DFT (r2SCAN) run on HfNbAg₂Ge₄ (hafnium niobium silver germanide) in P4mm finished: elastic constant C11 = 205 GPa, elastic constant C12 = 126 GPa, elastic constant C13 = 81.9 GPa, elastic constant C33 = 169 GPa, elastic constant C44 = 67.4 GPa, elastic constant C66 = 114 GPa